Computed values

LaMnAgGe2 (I-4m2) | DFT (r2SCAN) | formation energy: -0.6 eV/atom
Fe5Co3 (Immm) | DFT (r2SCAN) | Fe 3d contribution to N(E<sub>F</sub>) in states per eV per Fe atom: 0.30 | Co 3d contribution to N(E<sub>F</sub>) in states per eV per Co atom: 0.12
NiAg<sub>2</sub>Cu<sub>5</sub> (#160) | PBEsol+DMFT | largest long-lived d-shell local moment in the paramagnetic state: 0.317 μ_B | largest instantaneous d-shell moment m<sub>inst</sub>: 1.012 μ_B
AgZnF3 (Pm-3m) | DFT (r2SCAN) | calculated smallest valence-to-conduction band separation at the same k-point: 2.92 eV
Zr<sub>3</sub>Ta<sub>3</sub>N (#227) | DFT (r2SCAN) | C<sub>abs</sub>/V of a small sphere in water (400–700 nm): 13 μm²/μm³ | C<sub>abs</sub>/V of a small sphere in water (700–1350 nm): 4.8 μm²/μm³
Tl<sub>3</sub>CeU<sub>2</sub>Te<sub>6</sub> (#12) | r2SCAN+rVV10 | energy above the ground-state hull: 1 meV per atom | cohesion energy: 4.18 eV/atom | mass density: 7.64 g/cm³ | formation energy E<sub>f</sub> calculated with spin–orbit coupling (SOC): -0.917 eV/atom
La<sub>2</sub>RhSi (#11) | DFT (r2SCAN) | bulk modulus: 70 GPa
As<sub>2</sub>Se<sub>3</sub> (#2), selenium-on-arsenic antisite (Se<sub>As</sub>), 2i position, fractional coordinates 0.39, 0.69, 0.67 | r2SCAN+rVV10 with HSE06 band edges | no. of unpaired electrons for defect charge +1: 0.00 | no. of unpaired electrons for defect charge 0: 1 | no. of unpaired electrons for defect charge -1: 0.00
tetragonal Hf<sub>5</sub>Te<sub>4</sub>(110) on hexagonal ZnO(11-20) | r2SCAN+rVV10 (remark: this method failed a lab check: work of separation) | work of separation: 1.29 J m-2
V<sub>6</sub>WAl (#38) | DFT (r2SCAN) | electric field gradient V<sub>zz</sub> at W: -8.66 ×10²¹ V/m² | η of the EFG at W: 0.44 | electric field gradient V<sub>zz</sub> at Al: -0.64 ×10²¹ V/m² | η of the EFG at Al: 0.47 | size of the Al NMR quadrupolar coupling C<sub>Q</sub>: 2.26 MHz | highest-frequency Al NQR line: 0.652 MHz
Mg<sub>2</sub>NbSb<sub>3</sub> (#63) | DFT (r2SCAN) | calculated E<sub>gap</sub>: 0.0 eV
Mn<sub>2</sub>CuCd (#216) | DFT (LDA) | magnetization M: 0.1 μB per atom
Pd<sub>3</sub>ZnIn<sub>4</sub> (#229) | r2SCAN+rVV10 | mass density: 10.01 g/cm³ | cohesion energy: 3.58 eV/atom | N(E<sub>F</sub>): 0.266 per eV per atom
Cr<sub>5</sub>Rh<sub>6</sub>Al (#71) | DFT (r2SCAN) | n(Cr 3d) per atom summed over filled states: 4.9 | occupied Cr 3d band centre relative to E<sub>F</sub>: -1.99 eV | n(Rh 4d) per atom summed over filled states: 8.3 | occupied Rh 4d band centre relative to E<sub>F</sub>: -2.86 eV | n(Al 3p) per atom summed over filled states: 2.2 | occupied Al 3p band centre relative to E<sub>F</sub>: -3.72 eV
Rh<sub>2</sub>AuAl (#123) | DFT (r2SCAN) | C<sub>abs</sub>/V of a small sphere in water (400–700 nm): 16 μm²/μm³ | C<sub>abs</sub>/V of a small sphere in water (700–1350 nm): 5.6 μm²/μm³
Li<sub>8</sub>IrO<sub>6</sub> (#148), 193Ir Mössbauer spectrum | DFT (r2SCAN) | isomer shift at Ir nuclei with respect to a metallic Ir absorber: -1.10 mm/s
BaAuGaGe2 (I-4m2) | DFT (r2SCAN) | resistivity × MFP, worst axis: 31.6 ×10⁻¹⁶ Ω m²
Er<sub>2</sub>Al<sub>3</sub>Ge<sub>4</sub> (#64) | DFT (r2SCAN) | formation energy: -0.4 eV/atom
lanarkite-type Pb<sub>2</sub>MoO<sub>5</sub> (11-1) | DFT (r2SCAN) | E<sub>surf</sub>: 0.2 J m-2
MnIrGa<sub>2</sub> (#139) | DFT-PBEsol | G-modulus: 61 GPa | elastic modulus (E): 165 GPa
Ca3Pd7In2 (R-3m) | DFT (r2SCAN) | distance between nearest palladium atoms: 2.69 Å | d<sub>NN</sub>(Pd–In): 2.70 Å | d<sub>NN</sub>(Ca–Pd): 3.17 Å | d<sub>NN</sub>(Ca–In): 3.25 Å
ZnInAlO<sub>4</sub> (#63), silicon incorporated on the aluminum sublattice (Si<sub>Al</sub>), in the growth environment that most promotes this defect | r2SCAN with HSE06 band edges | midgap formation energy: -1.24 eV
BaWN<sub>3</sub> (#5) | hybrid DFT (HSE06) | calculated E<sub>gap</sub>: 1.6 eV
C<sub>19</sub>H<sub>15</sub>FO<sub>2</sub> (#2) | r2SCAN+rVV10 | electron effective mass at 3° from [110]: 19 mₑ